At the PBEsol+DMFT level, LaRhAsF in P4/nmm shows an electronic specific-heat coefficient γ of 5.268 mJ/(mol K²).